Simulation summary

DFT (r2SCAN) gives SrTi4N6 in Cmcm a field gradient Vzz (Sr) of -7.82 ×10²¹ V/m², a field gradient's asymmetry (Sr) of 0.52, a quadrupole coupling size (Sr) of 57.7 MHz and a highest NQR line (Sr) of 9.40 MHz.
DFT (r2SCAN) predicts that AlBaCuGe2 in I-4m2 has a field gradient Vzz (Ge) of 10.8 ×10²¹ V/m², a field gradient's asymmetry (Ge) of 0.35, a quadrupole coupling size (Ge) of 51.4 MHz and a highest NQR line (Ge) of 8.48 MHz.
DFT (r2SCAN) predicts that Ca2Fe2NP2 in C2/m has a field gradient Vzz (Ca) of -1.10 ×10²¹ V/m², a field gradient's asymmetry (Ca) of 0.71, a quadrupole coupling size (Ca) of 1.09 MHz, a highest NQR line (Ca) of 0.221 MHz, a field gradient Vzz (Fe) of 2.86 ×10²¹ V/m² and a field gradient's asymmetry (Fe) of 0.86.
DFT (r2SCAN) gives ScTi2AlN in P4/mmm a field gradient Vzz (N) of 0.70 ×10²¹ V/m², a field gradient's asymmetry (N) of 0.00, a quadrupole coupling size (N) of 0.344 MHz and a highest NQR line (N) of 0.258 MHz.
DFT (r2SCAN) gives FeS8Ti4 in C2/m a field gradient Vzz (Fe) of 5.75 ×10²¹ V/m² and a field gradient's asymmetry (Fe) of 0.76.
DFT (r2SCAN) predicts that In4La5Zn in P4/mmm has a field gradient Vzz (Zn) of 2.44 ×10²¹ V/m², a field gradient's asymmetry (Zn) of 0.00, a quadrupole coupling size (Zn) of 7.19 MHz and a highest NQR line (Zn) of 2.16 MHz.
r2SCAN+rVV10 predicts that FrAsCl6 in C2/c has a field gradient Vzz (Fr) of -5.21 ×10²¹ V/m², a field gradient's asymmetry (Fr) of 0.57, a field gradient Vzz (As) of -1.08 ×10²¹ V/m², a field gradient's asymmetry (As) of 0.05, a quadrupole coupling size (As) of 8.10 MHz and a highest NQR line (As) of 4.05 MHz.
DFT (r2SCAN) gives B2NbNi4 in Cmmm a field gradient Vzz (Nb) of -2.36 ×10²¹ V/m², a field gradient's asymmetry (Nb) of 0.29, a quadrupole coupling size (Nb) of 18.3 MHz, a highest NQR line (Nb) of 3.02 MHz, a field gradient Vzz (B) of -0.29 ×10²¹ V/m² and a field gradient's asymmetry (B) of 0.07.
r2SCAN+rVV10 predicts that Cs2HgSe4Tl2 in P-1 has a field gradient Vzz (Cs) of -4.49 ×10²¹ V/m², a field gradient's asymmetry (Cs) of 0.20, a quadrupole coupling size (Cs) of 0.372 MHz, a highest NQR line (Cs) of 0.079 MHz, a field gradient Vzz (Tl) of -19.3 ×10²¹ V/m² and a field gradient's asymmetry (Tl) of 0.82.
r2SCAN+rVV10 gives GeHgLi2Se4 in I-42m a field gradient Vzz (Li) of -0.038 ×10²¹ V/m², a field gradient's asymmetry (Li) of 0.00, a quadrupole coupling size (Li) of 0.037 MHz, a highest NQR line (Li) of 0.018 MHz, a field gradient Vzz (Ge) of -1.16 ×10²¹ V/m² and a field gradient's asymmetry (Ge) of 0.00.
DFT (r2SCAN) predicts that BNb4Zn in P4/mcc has a field gradient Vzz (Nb) of 6.48 ×10²¹ V/m², a field gradient's asymmetry (Nb) of 0.25, a quadrupole coupling size (Nb) of 50.1 MHz, a highest NQR line (Nb) of 8.31 MHz, a field gradient Vzz (Zn) of 1.11 ×10²¹ V/m² and a field gradient's asymmetry (Zn) of 0.00.
r2SCAN+U gives CeNiNpO6 in P-31c a field gradient Vzz (Ni) of -0.73 ×10²¹ V/m², a field gradient's asymmetry (Ni) of 0.00, a quadrupole coupling size (Ni) of 2.86 MHz, a highest NQR line (Ni) of 1.43 MHz, a field gradient Vzz (O) of -3.60 ×10²¹ V/m² and a field gradient's asymmetry (O) of 0.04.
DFT (r2SCAN) predicts that PdSi2SrZn in I-4m2 has a field gradient Vzz (Sr) of 1.00 ×10²¹ V/m², a field gradient's asymmetry (Sr) of 0.00, a quadrupole coupling size (Sr) of 7.40 MHz, a highest NQR line (Sr) of 1.23 MHz, a field gradient Vzz (Pd) of -0.87 ×10²¹ V/m² and a field gradient's asymmetry (Pd) of 0.00.
DFT (r2SCAN) predicts that thiospinel CuIr2S4 has a field gradient Vzz (Cu) of 0.00 ×10²¹ V/m², a field gradient Vzz (S) of -2.20 ×10²¹ V/m², a field gradient's asymmetry (S) of 0.00, a quadrupole coupling size (S) of 3.70 MHz and a highest NQR line (S) of 1.85 MHz.
DFT (r2SCAN) predicts that C4Ca3Ru in C2/m has a field gradient Vzz (Ru) of -25.9 ×10²¹ V/m², a field gradient's asymmetry (Ru) of 0.38, a quadrupole coupling size (Ru) of 288 MHz and a highest NQR line (Ru) of 84.1 MHz.
DFT (r2SCAN) gives AgCu3La2 in Fmmm a field gradient Vzz (Ag) of 11.5 ×10²¹ V/m² and a field gradient's asymmetry (Ag) of 0.05.